Simulation summary

At the r2SCAN+U level, SrCrP₂O₈ (P1̄) shows a per-atom electron population of the occupied Cr(3d) states of 4.0, a centroid of the occupied Cr 3d PDOS (E_VBM = 0) of -3.33 eV, a per-atom electron population of the occupied P(3p) states of 1.0, a centroid of the occupied P 3p PDOS (E_VBM = 0) of -5.41 eV, a per-atom electron population of the occupied O(2p) states of 5.0 and a centroid of the occupied O 2p PDOS (E_VBM = 0) of -3.26 eV. At the r2SCAN shifted to the HSE06 gap level, PdRbCsF₄ (Pmmm) shows a refractive index at 589 nm for light polarized along a of 1.52, a refractive index n along [010] at λ = 589 nm of 1.54 and a RI at 589 nm (along c) of 1.54.